Within r²SCAN, LaYAu2Ge2 (space group Imm2) is found to have a volume of the unit cell of 545.3 Å³ and a number of atoms in the cell of 24.
Within r2SCAN+rVV10, Y3GaN2 (space group P63/mmc) is found to have a volume of the unit cell (12 atoms) of 214.7 Å³.
TiCu2F6 (space group P-31m) was studied in rMS-RPBEl, where its volume of the unit cell equals 113.5 Å³ and its number of formula units Z equals 1.
Ni3Co3Ru (space group R3m) was studied in SevenNet-0 (machine-learned potential), where its volume of the unit cell (hexagonal axes) equals 239.6 Å³ and its number of formula units Z equals 3.
Within PBEsol, Co8Ir (space group I4/mmm) is found to have a volume of the unit cell (Z = 2) of 194.9 Å³.
Within r2SCAN+rVV10, PbClBr (space group P3m1) is found to have a volume of the unit cell of 98.63 Å³ and a number of formula units Z of 1.
Within PBEsol, SnSi3CGe3 (space group Pmm2) is found to have a volume of the unit cell of 156.8 Å³ and a number of formula units Z of 1.
Within r2SCAN+rVV10, Li5B2 (space group R-3m) is found to have a volume of the unit cell (hexagonal axes, 21 atoms) of 321.5 Å³ and a volume per atom of 15.31 Å³.
Within r²SCAN, Ag3Cd (space group Pm-3m) is found to have a volume of the unit cell of 71.93 Å³ and a number of atoms in the cell of 4.
Within PBEsol, CaCr7O12 (space group Im-3) is found to have a volume of the unit cell of 387.4 Å³ and a number of atoms in the cell of 40.
Within r²SCAN, HgAg2GeSe2S2 (space group C2) is found to have a volume of the unit cell of 394.2 Å³ and a number of atoms in the cell of 16.
Within r²SCAN, CdRh2Ba (space group R-3m) is found to have a volume of the unit cell (hexagonal axes) of 305.8 Å³ and a number of formula units Z of 3.
Al4Pt (space group Ccce) was studied in LDA, where its volume of the unit cell equals 340.1 Å³, its number of formula units Z equals 4 and its volume per atom equals 17.00 Å³.
PtRb2O (space group P4/mmm) was studied in HSE06, where its volume of the unit cell (4 atoms) equals 128.5 Å³.
Al3Zn2 (space group R-3m) was studied in PBEsol, where its volume of the unit cell (hexagonal axes) equals 231.8 Å³ and its number of atoms in the cell equals 15.
SnMnAg2Te4 (space group I-42m) was studied in r²SCAN, where its volume of the unit cell equals 527.8 Å³ and its number of atoms in the cell equals 16.